Simulation summary

formula & symmetry & case & method & remark & result \\
\hline
TiCu2Al & P63/mmc, no. 194 & - & GGA-PBEsol & without LO-TO splitting & ω_max(Γ) 357 1/cm \\
N2S3Cl2 & P21 & - & r2SCAN+rVV10 shifted to the HSE06 gap & - & refractive index n at 39° from [100] (λ = 589 nm) 2.44; nb(589 nm) 2.51; refractive index at 589 nm at 25° to the c axis 2.86 \\
MgHgSi2As4 & I-4, no. 82 & - & HSE06 + SOC & - & intrinsic Saa(900 K) -616 uV/K; Seebeck tensor component Scc at 900 K without doping -328 uV/K \\
CaPbTe2 & P4/mmm, no. 123 & - & vdW-DF-cx & - & atomic volume 33 Å^3/atom \\
V2CuAl & I4/mmm, no. 139 & - & r²SCAN & - & heat of formation -0.2 eV atom⁻¹ \\
LaAu4Al8Si & P4mm, no. 99 & - & r²SCAN & - & resistivity × MFP, worst axis 52.1 ×10⁻¹⁶ Ω m² \\
CuMgInTe3 & Cm & (010) surface, ending in CuMgInTe3 over CuMgInTe3, from the bulk band edges & HSE & - & VBM depth below vacuum 5.3 eV \\
GePoO4 & I41/a, no. 88 & - & HSE & - & calculated direct band gap 4.47 eV \\
SrIn2PbCl6 & R3, no. 146 & - & PET-MAD-S 1.6 (machine-learned potential) & - & shear modulus (VRH average) 3.70 GPa; modulus of elasticity (Hill average) 10.32 GPa; elastic stiffness constant C11 26.14 GPa; elastic stiffness constant C12 20.17 GPa; elastic stiffness constant C13 12.04 GPa; elastic stiffness constant C33 15.63 GPa \\
C15H12N4OS & P-1, no. 2 & - & r2SCAN+rVV10 & - & mean atoms-in-molecules (AIM) charge on C 0.30 e; mean atoms-in-molecules (AIM) charge on H 0.13 e; mean atoms-in-molecules (AIM) charge on O -1.16 e; mean atoms-in-molecules (AIM) charge on N -1.29 e; mean atoms-in-molecules (AIM) charge on S 0.20 e \\
Y2MnCo3 & P63/mmc, no. 194 & - & r²SCAN & - & saturation magnetisation μ_0M_s 0.81 T; spin polarisation P(EF) -37 % \\
HfNbCu & P4/nmm, no. 129 & - & r²SCAN & - & position of the reflectivity dip 430 nm; reflectivity at the dip 51 % \\
CaMnAl4 & Pmma, no. 51 & - & r²SCAN & - & density of electronic states at εF 0.39 per eV per atom \\
CeHf7O16 & P1, no. 1 & - & r²SCAN & - & F_vib(50 K) 66 meV per atom; F_vib(100 K) 64 meV per atom; F_vib(200 K) 55 meV per atom; F_vib(298 K) 39 meV per atom; F_vib(600 K) -47 meV per atom; F_vib(1000 K) -218 meV per atom \\
PbMgOsO6 & P312, no. 149 & - & r²SCAN & - & Pb-site Vzz -3.29 ×10²¹ V/m²; (Vxx − Vyy)/Vzz at the Pb site 0.00; Mg-site Vzz 0.08 ×10²¹ V/m²; (Vxx − Vyy)/Vzz at the Mg site 0.00; magnitude of e²qQ/h at the Mg site 0.389 MHz \\
Ru3AlSi2 & P4/mmm & - & r²SCAN & - & absorptive part of the interband relative permittivity at 3 eV 14; absorptive part of the interband relative permittivity at 5 eV 7.8 \\
Zr2RuIn & P4/mmm, no. 123 & under 16 GPa pressure & vdW-DF2 & - & atomic volume 19 Å^3/atom \\
La2Pd15Ag2 & R-3m, no. 166 & - & r²SCAN & - & real dielectric function ε1(633 nm) -2.9; ε2 at 633 nm 18 \\
Ba2PdCrO6 & P-3m1, no. 164 & - & r2SCAN + SOC & - & m_orb(Pd) for M ∥ c 0.012 Bohr magnetons; m_orb(Cr) for M ∥ c -0.012 Bohr magnetons; m_orb(Pd) for M ∥ a 0.001 Bohr magnetons; m_orb(Cr) for M ∥ a -0.024 Bohr magnetons \\
interface of β-Al0.25In0.25Ga1.5O3 with β-Al1.25In0.25Ga0.5O3 (substrate: β-AlIn0.5Ga0.5O3(−201)) & - & - & a dielectric-dependent hybrid + SOC & this method failed a lab check: barrier for holes & Ev(β-Al0.25In0.25Ga1.5O3) - Ev(β-Al1.25In0.25Ga0.5O3) 0.280 eV \\
Pd4CuAu4 & I4/mmm, no. 139 & - & r²SCAN & - & PDOS(EF) of palladium 4d orbitals per eV per atom of Pd 0.75; PDOS(EF) of copper 3d orbitals per eV per atom of Cu 0.10; PDOS(EF) of gold 5d orbitals per eV per atom of Au 0.17 \\
Mg2HgSe3 & Cc, no. 9 & temperature: 300, mass of: Hg, mass: 24.3 & Boltzmann equation in r2SCAN, with Hg's mass set to 24.3 & - & relative weight of four-phonon processes in the scattering of heat-conducting phonons at 300 K after changing the mass of one atomic species (r2SCAN Boltzmann transport) 26.4 %; mean free path above which phonons carry half of the heat at 300 K (Boltzmann transport equation, r²SCAN, altered mass for one element) 80.7 nm; lattice thermal conductivity along the a axis at 300 K from the Boltzmann transport equation in r2SCAN with the atomic mass of one element changed 4.60 W/m-K; b-axis lattice thermal conductivity at 300 K (BTE, r2SCAN) with the atomic mass of one element changed 4.47 W/m-K; phonon thermal conductivity in the c direction at 300 K from the BTE with r2SCAN force constants and one element assigned a different mass 4.84 W/m-K \\
C12H11Cl3N3Ru & P-1, no. 2 & - & r2SCAN+rVV10 & - & hull distance 242 meV per atom; cohesive energy per atom 4.93 eV atom⁻¹; crystallographic density Dx 1.96 g/cm³ \\
Sr2CrVO6 & Fm-3m, no. 225 & - & r2SCAN+U & - & ω_max 794 1/cm; centroid of the phonon DOS 339 1/cm; first-moment Debye temperature 651 K; widest gap in the phonon density of states 134 1/cm; ZPE 63.1 meV per atom; constant-volume specific heat (Cv, 298 K) 0.523 J/g·K \\